DFT results

At the HSE06 level, Ag5Au3S4 (space group R-3m, no. 166) shows a computed bandgap of 1.9 eV.

At the PBE+D3(BJ) level, BGaP2 (space group P-4m2, no. 115) shows a minimum optical phonon frequency ω_min at the Γ point (imaginary modes negative) of 164.1 cm^-1.

At the r²SCAN+U level, CuFe3Ti4O12 (space group Im-3, no. 204) shows a magnetization M of 0.0 Bohr magnetons per atom.

According to PET-OMAD-S (machine-learned potential), Mg2AgAu (space group P4/mmm) has a θD^el of 244.0 K.